MgSnFeF6 (C2), (100) surface, 10.5 Å film by PBEsol+DMFT -> largest local d moment surviving at long times in the paramagnet 3.920 μ_B, largest instantaneous d-shell moment m_inst 3.930 μ_B
HfNbGaC (P-3m1, no. 164) by PBEsol+DMFT -> largest local d moment surviving at long times in the paramagnet 0.059 μ_B, largest instantaneous d-shell moment m_inst 1.697 μ_B, quasiparticle mass enhancement 1.045
TaTi3 (I4/mmm) by PBEsol+DMFT -> largest local d moment surviving at long times in the paramagnet 0.224 μ_B, largest instantaneous d-shell moment m_inst 1.654 μ_B, quasiparticle mass enhancement 1.202
Cu2O3 (Cmmm, no. 65), Cd dopant on a Cu site (site 2 of 3), sublattice concentration 1/12 by PBEsol+DMFT -> largest local d moment surviving at long times in the paramagnet 0.307 μ_B, largest instantaneous d-shell moment m_inst 0.999 μ_B
YMn2SnSi (I4mm, no. 107), +1% strain applied along the [110] axis by PBEsol+DMFT -> largest local d moment surviving at long times in the paramagnet 2.348 μ_B, largest instantaneous d-shell moment m_inst 2.864 μ_B
dittmarite-type KH2CoPO5, As dopant on a P site, sublattice concentration 1/4 by PBEsol+DMFT -> largest local d moment surviving at long times in the paramagnet 2.885 μ_B, largest instantaneous d-shell moment m_inst 2.905 μ_B
TaV5Rh2 (P-4m2, no. 115), neutral antisite Rh on the vanadium sublattice (site 1 of 2), 32-site supercell by PBEsol+DMFT -> largest local d moment surviving at long times in the paramagnet 0.432 μ_B, largest instantaneous d-shell moment m_inst 1.913 μ_B
ScZrRuCo (F-43m), Ni substituting for Co, 1 in 8 by PBEsol+DMFT -> largest local d moment surviving at long times in the paramagnet 0.370 μ_B, largest instantaneous d-shell moment m_inst 1.475 μ_B
A15 Ti3Ir by PBEsol+DMFT -> largest local d moment surviving at long times in the paramagnet 0.199 μ_B, largest instantaneous d-shell moment m_inst 1.632 μ_B, quasiparticle mass enhancement 1.189
TaFe4In (F-43m, no. 216), neutral antisite Fe on the Ta sublattice, 24-site supercell by PBEsol+DMFT -> largest local d moment surviving at long times in the paramagnet 2.354 μ_B, largest instantaneous d-shell moment m_inst 2.654 μ_B
HfZr3VN5 (I4mm, no. 107), (110) face, 9.0 Å thick layer by PBEsol+DMFT (remark: not the ground state) -> largest local d moment surviving at long times in the paramagnet 2.459 μ_B, largest instantaneous d-shell moment m_inst 2.717 μ_B
RuAgP (F-43m) by PBEsol+DMFT -> largest local d moment surviving at long times in the paramagnet 0.084 μ_B, largest instantaneous d-shell moment m_inst 1.494 μ_B, quasiparticle mass enhancement 1.136
BaMnCoP2, (100) thin film, approximately 8 Å thick, with Ti on the outermost Mn sites by PBEsol+DMFT -> largest local d moment surviving at long times in the paramagnet 1.404 μ_B, largest instantaneous d-shell moment m_inst 2.329 μ_B, quasiparticle mass enhancement 1.952
Co4CuNiAl2 (Cmmm) by PBEsol+DMFT -> largest local d moment surviving at long times in the paramagnet 0.639 μ_B, largest instantaneous d-shell moment m_inst 1.492 μ_B, quasiparticle mass enhancement 2.022
NbCoTe2 (P3m1, no. 156), neutral Nb vacancy defect, 36-site supercell by PBEsol+DMFT -> largest local d moment surviving at long times in the paramagnet 0.610 μ_B, largest instantaneous d-shell moment m_inst 1.708 μ_B
Co2FeSi (Fm-3m), W substituting for Si, 1 in 8 by PBEsol+DMFT -> largest local d moment surviving at long times in the paramagnet 2.414 μ_B, largest instantaneous d-shell moment m_inst 2.645 μ_B